ZrTa2Te6 (C2/m); r2SCAN+rVV10; stiffness coefficient c44 27.3 GPa; stiffness coefficient c55 18.8 GPa; stiffness coefficient c66 23.3 GPa; stiffness coefficient c15 2.6 GPa; stiffness coefficient c25 6.1 GPa; stiffness coefficient c35 15.2 GPa
ZnGaAsS (R3m), missing As atom (v_As); r2SCAN with HSE06 band edges (remark: further charges may be stable); ε(+1/0) − E_v 0.75 eV; E_c − ε(+1/0) 1.17 eV; ε(0/-1) − E_v 0.78 eV; E_c − ε(0/-1) 1.14 eV; ε(-1/-2) − E_v 1.68 eV; E_c − ε(-1/-2) 0.24 eV